Calculated properties

rhombohedral WLiO<sub>3</sub> (space group R3c) by GGA-PBEsol → unit cell volume (hexagonal axes, Z = 6) 312.0 Å³
tetragonal AgLaSi (space group I4<sub>1</sub>md) by r2SCAN+SOC → unit cell volume (Z = 4) 285.9 Å³
tetragonal Hf<sub>4</sub>CaSrSn<sub>2</sub>O<sub>12</sub> (space group I4/mmm) by DFT-LDA → unit cell volume (40 atoms) 541.6 Å³
Y2ScMgC (space group P4/mmm) by r²SCAN → unit cell volume (Z = 1) 115.2 Å³